Calculated properties

| Compound | Symmetry | Theory | Specific heat c<sub>v</sub> at 298 K [J g⁻¹ K⁻¹] |
|---|---|---|---|
| monoclinic Fe<sub>2</sub>Sr<sub>2</sub>LiN<sub>3</sub> | C2/c | r²SCAN | 0.481 |
| triclinic Al<sub>2</sub>MnSe<sub>3</sub>S | P1 | r²SCAN | 0.415 |
| orthorhombic Li<sub>2</sub>KAs | Pmmn | r²SCAN | 0.694 |
| cubic Ga<sub>8</sub>As<sub>7</sub>P | F-43m | r²SCAN | 0.331 |
| monoclinic AuCuF<sub>6</sub> | P2<sub>1</sub>/c | r²SCAN | 0.458 |
| monoclinic TlCuSO<sub>5</sub>H | P2<sub>1</sub>/m | r2SCAN+rVV10 | 0.390 |